Calculated properties

HfTi2C (Cmmm) by r2SCAN => unit cell volume 124.9 Å³, number of formula units Z 2
YCu3Ge2 (Pmmn) by r2SCAN => unit cell volume (Z = 6) 572.4 Å³
TiMoGe4 (F222) by HSE06 => cell volume V 368.0 Å³, number of atoms in the cell 24
Pb5HgS3Te3 (P3m1) by MS2 => unit cell volume (12 atoms) 446.6 Å³
MnScZr2S6 (R3) by r2SCAN => volume of the conventional unit cell (hexagonal axes) 629.4 Å³, number of formula units Z 3
Sr2NiCuP2 (P-6m2) by PBEsol => cell volume (6 atoms) 118.1 Å³, volume per atom 19.68 Å³
Ca2LaYGa4Si3Ge (Cm) by MACE-MPA-0 (machine-learned potential) => unit-cell volume (24 atoms) 528.0 Å³
Cu3Si4O12 (Im-3) by SevenNet-l3i5 (machine-learned potential) => unit cell volume (38 atoms) 324.2 Å³
CeB3C3 (R3m) by r2SCAN (remark: doubtful) => unit cell volume (hexagonal axes, Z = 3) 204.9 Å³
NaCl-type cerium monoxide by PBE => unit cell volume (Z = 4) 124.8 Å³
Ba4AlSi3 (Cm) by r2SCAN => cell volume V 532.6 Å³, number of formula units Z 2, volume per atom 33.29 Å³
Na2CdSe2 (P-3m1) by r2SCAN+rVV10 => conventional cell volume 246.0 Å³, number of atoms in the cell 10, volume per atom 24.60 Å³
TaCo3Si5 (Imm2) by PBEsol => unit cell volume (18 atoms) 240.9 Å³
spinel magnesium orthogermanate by TPSS => volume of the conventional unit cell 569.5 Å³, number of formula units Z 8, volume per atom 10.17 Å³
NiGaSi2O6 (R3) by PBEsol => unit cell volume (hexagonal axes, Z = 3) 256.8 Å³, volume per atom 8.559 Å³
In12P6BiSb4As (Cm) by PBEsol => cell volume (Z = 2) 1417 Å³
Li2AgIn (F-43m) by PBEsol => unit cell volume 273.7 Å³, number of atoms in the cell 16, volume per atom 17.10 Å³
Co2PtNi2Al5 (P4/mmm) by SevenNet-l3i5 (machine-learned potential) => cell volume V 124.0 Å³, number of atoms in the cell 10
CaMg2Ga2 (I4/mmm) by HSE06 => unit cell volume 229.6 Å³, number of formula units Z 2
Sr2Ni3P4 (P-4m2) by PBEsol => unit cell volume (Z = 1) 145.6 Å³
FeCo2Rh (C2/m) by PET-OMat-S (machine-learned potential) => cell volume 92.23 Å³, number of atoms in the cell 8, volume per atom 11.53 Å³
Gd2ReO5 (I4/m) by r2SCAN => unit cell volume 433.9 Å³, number of atoms in the cell 32
ordered BaCaZn0.5Cd0.5S3 (Amm2) by PET-OMat-S (machine-learned potential) => volume of the conventional unit cell 623.3 Å³, number of atoms in the cell 24, volume per atom 25.97 Å³
Pd5InSe (P4/mmm) by r2SCAN => cell volume V (7 atoms) 115.8 Å³